With PBEsol, we obtain for MgHgS2 (P-4m2, #115) a unit-cell volume (4 atoms) of 95.64 Å³.
With optB88-vdW, we obtain for Hf2Zr2CN3 (P4mm, #99) a volume of the conventional unit cell (Z = 1) of 97.75 Å³.
Calculations on MgHg2Cl6 (C2/m, #12) with LDA yield a volume of the conventional unit cell (18 atoms) of 417.1 Å³.
With r2SCAN, we obtain for Fr5IrO6 (C2/m) a unit cell volume (24 atoms) of 563.5 Å³.
With HSE06, we obtain for roquesite (CuInS2) a conventional cell volume (16 atoms) of 344.5 Å³.
With r2SCAN, we obtain for Sm3AuO6 (P-1, #2) a cell volume V (10 atoms) of 144.5 Å³.
Calculations on CeLuGa2O6 (R32) with SevenNet-l3i5 (machine-learned potential) yield a unit cell volume (hexagonal axes) of 346.3 Å³ and a number of atoms in the cell of 30.
Calculations on La5Co2Cu (I4/mcm) with r2SCAN yield a cell volume (32 atoms) of 835.5 Å³.
With PBE, we obtain for ZrN (P6_3/mmc, #194) a conventional cell volume of 50.15 Å³ and a number of atoms in the cell of 4.
With LAK, we obtain for AlSb (F-43m) a cell volume V (Z = 4) of 246.2 Å³.
Calculations on SrHf3S6 (C2/m, #12) with r2SCAN+rVV10 yield a unit cell volume of 473.8 Å³, a number of formula units Z of 2 and a volume per atom of 23.69 Å³.
With PBEsol, we obtain for TiSi (P4/mmm, #123) a unit cell volume (Z = 1) of 28.11 Å³.
Calculations on TlAgI2 (I4/mcm, #140) with r2SCAN+rVV10 yield a unit cell volume (16 atoms) of 529.6 Å³.
With r2SCAN, we obtain for Hf3Si (P4_2/n, #86) a volume of the conventional unit cell of 633.3 Å³ and a number of formula units Z of 8.
With r2SCAN, we obtain for TlBiSe2 (R-3m, #166) a unit cell volume (hexagonal axes) of 362.2 Å³ and a number of atoms in the cell of 12.
Calculations on Zn6S4SeTe (P3m1, #156) with Stillinger-Weber (force field) yield a conventional cell volume of 264.3 Å³, a number of formula units Z of 1 and a volume per atom of 22.02 Å³.
With r2SCAN, we obtain for PbSc3N2 (P6_3/mmc, #194) a cell volume V (Z = 2) of 184.2 Å³.
With r2SCAN, we obtain for AuGaGeSe4 (C2) a volume of the conventional unit cell of 349.9 Å³, a number of atoms in the cell of 14 and a volume per atom of 24.99 Å³.
Calculations on HfVNi2 (P4/mmm, #123) with SevenNet-l3i5 (machine-learned potential) yield a unit cell volume of 56.70 Å³ and a number of atoms in the cell of 4.
Calculations on Ga3B3P2Sb4 (Cm, #8) with PET-OMAD-S (machine-learned potential) yield a conventional cell volume (Z = 2) of 473.3 Å³.
Calculations on β-LiGaO2 with r2SCAN yield a unit-cell volume (16 atoms) of 171.5 Å³ and a volume per atom of 10.72 Å³.
With EAM (force field), we obtain for Co3PdPtNi3 (Fmmm, #69) a cell volume of 759.6 Å³ and a number of atoms in the cell of 64.
With PET-MAD-S 1.6 (machine-learned potential), we obtain for LiCd2GaTe4 (I-42m, #121) a unit-cell volume (16 atoms) of 519.9 Å³ and a volume per atom of 32.49 Å³.
With LDA, we obtain for Hg2PCl (P3m1, #156) a volume of the unit cell of 106.9 Å³ and a number of atoms in the cell of 4.